Simulation summary

| crystal | space group | theory | result |
|---|---|---|---|
| Zn5CdS2Se4 | R3 | r2SCAN | unit cell volume (hexagonal axes) 813.0 Å³; number of formula units Z 3; volume per atom 22.58 Å³ |
| Sr2SnS4 | Ama2 | r2SCAN | conventional cell volume 765.5 Å³; number of atoms in the cell 28 |
| Pd2Ni2SnGe | C2/m | HSE06 | unit cell volume 351.2 Å³; number of atoms in the cell 24 |
| C10H8As3O6Nb | C2 | HSE06+D3 | unit cell volume 792.5 Å³; number of atoms in the cell 56 |
| HP3-SiS2 | - | r2SCANh | cell volume V (Z = 4) 267.0 Å³ |
| Fe2GeSi | P-6m2 | PBEsol | cell volume V (12 atoms) 157.5 Å³; volume per atom 13.13 Å³ |
| Na3NiSiO4(CO3) | P21/m | r2SCAN+U | volume of the unit cell (Z = 2) 290.9 Å³ |
| LaIr2SiAs | I4mm | BLYP | cell volume (Z = 2) 195.0 Å³ |
| PbZnTe2 | R3m | r2SCAN+D3(BJ) | unit cell volume (hexagonal axes, Z = 3) 414.4 Å³; volume per atom 34.53 Å³ |
| Sc3RuGa2Al3 | P-62m | r2SCAN | unit-cell volume (9 atoms) 158.1 Å³ |
| CsCl-type ScMg | - | PBEsol | volume of the conventional unit cell (Z = 1) 45.26 Å³; volume per atom 22.63 Å³ |
| LaYRu2Si2 | P4mm | r2SCAN+SOC | unit cell volume 122.6 Å³; number of formula units Z 1 |